First-principles data

With DFT (r2SCAN), we obtain for Tb2Cr2C3 in C2/m (remark: metallic, and in good metals electrons carry most of the heat) a bulk over shear modulus of 2.07, a longitudinal sound speed of 5.63 km/s, a transverse sound speed of 3.05 km/s, a mean sound speed of 3.40 km/s, a Debye temperature of 425 K and a minimum lattice thermal conductivity of 1.1 W/(m K).